Simulation summary

## ZnZrNb2O8 (space group P2), at T = 600 K
r2SCAN results
third-order anharmonic force in classically sampled thermal configurations as a percent of the harmonic force: 20
four-phonon percentage of the total scattering rate of heat-carrying phonons: 15
percentage contribution of tunneling to thermal conductivity: 41

## MoSi2-type Ti2Pd (space group I4/mmm), at T = 300 K
r2SCAN results
third-order anharmonic force in classically sampled thermal configurations as a percent of the harmonic force: 12
four-phonon percentage of the total scattering rate of heat-carrying phonons: 8
percentage contribution of tunneling to thermal conductivity: 1

## Sc4In2O9 (space group P-3c1), at T = 300 K
r2SCAN results
third-order anharmonic force in classically sampled thermal configurations as a percent of the harmonic force: 15
four-phonon percentage of the total scattering rate of heat-carrying phonons: 3
percentage contribution of tunneling to thermal conductivity: 6

## CrP2Se6 (space group R3), at T = 300 K
r2SCAN+rVV10 results
third-order anharmonic force in classically sampled thermal configurations as a percent of the harmonic force: 19
four-phonon percentage of the total scattering rate of heat-carrying phonons: 6
percentage contribution of tunneling to thermal conductivity: 2

## K3B6O10Cl (space group R3m), at 300 K
r2SCAN results
third-order anharmonic force in classically sampled thermal configurations as a percent of the harmonic force: 12
four-phonon percentage of the total scattering rate of heat-carrying phonons: 23
percentage contribution of tunneling to thermal conductivity: 19

## Ba2Ca2BiAsO (space group I4mm), at 300 K
r2SCAN+rVV10 results
third-order anharmonic force in classically sampled thermal configurations as a percent of the harmonic force: 16
four-phonon percentage of the total scattering rate of heat-carrying phonons: 9
percentage contribution of tunneling to thermal conductivity: 4

## Cr5B3 (space group I4/mcm), at T = 600 K
r2SCAN results
third-order anharmonic force in classically sampled thermal configurations as a percent of the harmonic force: 16
four-phonon percentage of the total scattering rate of heat-carrying phonons: 8
percentage contribution of tunneling to thermal conductivity: 1

## Cu2InBS4 (space group I-4), at 600 K
r2SCAN results
third-order anharmonic force in classically sampled thermal configurations as a percent of the harmonic force: 26
four-phonon percentage of the total scattering rate of heat-carrying phonons: 22
percentage contribution of tunneling to thermal conductivity: 11